First-principles data

Ca2Cr2O5 (Pbam)
functional: MACE-MPA-0 (machine-learned potential)
remark: not the ground state
volume of the conventional unit cell (18 atoms): 218.4 Å³
volume per atom: 12.13 Å³